Computed values

Within r2SCAN, Zn5SeS4 in I-4 is found to have a net magnetic moment of 0.00 μB/formula unit.